Simulation summary

With r²SCAN+rVV10, we obtain for NdTe(100)/Mg3Nb6O11(01-12) (remark: this method failed a lab check: work of separation) an interfacial work of separation of 1.18 J m-2.
Calculations on NdRhO3(100)/RbYS2(10-11) with r²SCAN+rVV10 yield an interfacial work of separation of 1.25 J m-2, a smallest cross-interface atomic separation of 2.04 Å and a dipole potential step across the interface of 1.32 eV.